Computed values

Compound	Symmetry	Theory	Result
Sc₆IrZn₅	Cmmm	DFT-r2SCAN	mean Bader charge (Sc) 1.49 e; mean Bader charge (Ir) -2.56 e; mean Bader charge (Zn) -1.27 e
BaSnP	P4/nmm	r²SCAN+rVV10	mean Bader charge (Ba) 1.35 e; mean Bader charge (Sn) 0.07 e; mean Bader charge (P) -1.42 e
YZrRu₂	P4/mmm	DFT-r2SCAN	mean Bader charge (Y) 1.52 e; mean Bader charge (Zr) 1.50 e; mean Bader charge (Ru) -1.51 e
Tm₂AlSi₂	Immm	DFT-r2SCAN	mean Bader charge (Tm) 1.44 e; mean Bader charge (Al) 0.83 e; mean Bader charge (Si) -1.85 e